When CuBeO2 (P42/mmc) is calculated with r²SCAN+U, the net magnetic moment is 0.00 μB per formula unit.